Simulation summary

Calculations on Al₄BAs₅ [R3m] with GFN1-xTB (tight binding) yield a unit cell volume (hexagonal axes) of 611.1 Å³ and a number of formula units Z of 3. With DFT-LDA, we obtain for hexagonal GaP a unit cell volume of 78.82 Å³, a number of formula units Z of 2 and a volume per atom of 19.70 Å³. Calculations on SrCaSb₄ [P-1] with PET-OMat-S (machine-learned potential) yield a unit cell volume (12 atoms) of 371.5 Å³ and a volume per atom of 30.96 Å³. With vdW-DF3-opt1, we obtain for Sc₂AlGaN₄ [R3m] a unit cell volume (hexagonal axes) of 242.1 Å³ and a number of atoms in the cell of 24. Calculations on CuGaSiO4 [Cc] with r2SCAN meta-GGA yield a unit cell volume (Z = 4) of 315.2 Å³. Calculations on Ag₈Ga [I4/mmm] with SevenNet-l3i5 (machine-learned potential) yield a unit cell volume (18 atoms) of 321.7 Å³. With r2SCAN meta-GGA, we obtain for Hf₄TaN₄ [I4/m] a unit cell volume (Z = 2) of 225.0 Å³. With MACE-MPA-0 (machine-learned potential), we obtain for Li₂CuSb [F-43m] a unit cell volume (16 atoms) of 251.2 Å³. With r2SCAN+rVV10, we obtain for AgNO₃·H₂O [C2] a unit cell volume of 339.5 Å³ and a number of atoms in the cell of 32. With revTPSS, we obtain for WPt [Pmma] a unit cell volume (4 atoms) of 59.79 Å³ and a volume per atom of 14.95 Å³. With Stillinger-Weber (force field), we obtain for Cd₂Zn₈Te₃S₃Se₄ [Pm] a unit cell volume of 490.5 Å³, a number of formula units Z of 1 and a volume per atom of 24.53 Å³. Calculations on TaW2Ga4 [C2/m] with r2SCAN meta-GGA (remark: doubtful: a label or description may not fit the structure that was computed) yield a unit cell volume of 217.1 Å³, a number of atoms in the cell of 14 and a volume per atom of 15.51 Å³. Calculations on BaSnAs₂O₆ [R-3m] with r2SCAN meta-GGA yield a unit cell volume (hexagonal axes, Z = 3) of 457.2 Å³ and a volume per atom of 15.24 Å³. Calculations on BeZn₂SeTe₂ [P3m1] with PBEsol+D3 yield a unit cell volume of 140.5 Å³ and a number of atoms in the cell of 6. Calculations on CuCd₂GaS₄ [Cm] with SevenNet-0 (machine-learned potential) yield a unit cell volume of 362.9 Å³, a number of atoms in the cell of 16 and a volume per atom of 22.68 Å³. With rVV10+SOC, we obtain for MgAuCuGa [F-43m] a unit cell volume of 260.5 Å³ and a number of atoms in the cell of 16.